formula & symmetry & functional & volume of the conventional unit cell (Z = 4) [Å³] & volume per atom [Å³] \\
\hline
WSeTe & P-3m1 & PBE+D3(BJ) & 263.8 & 21.98 \\